First-principles data

mTASK run on triclinic Ag1 Al1 Cl3 I1 (P1) finished: calculated band gap = 5.64 eV
B3LYP run on Y8TaV7O32 (I-4) finished: net magnetic moment = 0.00 μB per atom
r2SCAN+rVV10 run on CeP (Fm-3m) finished: interband ε2 (0.5 eV) = 15, interband ε2 (0.75 eV) = 6.7, interband ε2 (1 eV) = 2.7, interband ε2 (1.25 eV) = 5.0, interband ε2 (1.5 eV) = 6.3, interband ε2 (2 eV) = 8.5
DFT (r2SCAN) run on Dion–Jacobson CsBiNb2O7 finished: powder d = 4.03 pm/V, largest d with pump and harmonic polarised alike = 8.65 pm/V, Miller ratio = 0.094 pm/V
DFT (r2SCAN) run on cubic Nb1 Ta1 Ti1 Zr1 (F-43m) finished: reflectance (450 nm) = 46 %, reflectance (550 nm) = 44 %, reflectance (633 nm) = 52 %, reflectance (650 nm) = 55 %
DFT (r2SCAN) run on tetragonal Ba2 Ge4 Pt1 Zn3 (P-4m2) finished: wavelength (dip in reflectance) = 650 nm, reflectance (dip in reflectance) = 46 %
DD-RSH-CAM run on α-vanadia, fluorine substituting for oxygen (F_O), Wyckoff position 4e at (0.25, 0.1, 0.49) (remark: further charges may be stable) finished: relaxation energy (electron capture at charge +1) = 1.10 eV, mean phonon energy (electron capture at charge +1) = 108 meV
r2SCAN+rVV10 run on orthorhombic Nd1 O6 Rb1 Ta2 (Pmma) finished: formation energy = -3.00 eV per atom
DFT (r2SCAN) run on cubic Nb3 W1 (210) surface (Fm-3m) finished: work function = 3.98 eV
hybrid DFT (HSE06) run on 4H-zinc(II) sulfide, carbon substituting for zinc (CZn) (site 2 of 2), 1 of 16 replaced finished: calculated widest gap near the Fermi level = 1.688 eV, calculated gap between filled and empty levels = 1.688 eV [lab value: undoped ZnS (4H, P63mc): band gap = 3.85 eV]
r2SCAN and r2SCAN+rVV10 run on tetragonal Ag1 In5 Se8 (P-42m) (remark: signs depend on the cell's orientation) finished: ions' part of the Pockels coefficient (r41) = 1.21 pm/V, ions' part of the Pockels coefficient (r63) = 1.13 pm/V
DFT (r2SCAN) run on trigonal Hf2 Pd1 Zn6 (P-3m1) finished: plasma frequency = 3.55 eV, rms Fermi velocity = 3.82 ×10⁵ m/s, resistivity times mean free path = 16.8 ×10⁻¹⁶ Ω m², lowest plasma frequency = 3.14 eV, highest plasma frequency = 4.25 eV, resistivity times mean free path along best axis = 12.6 ×10⁻¹⁶ Ω m²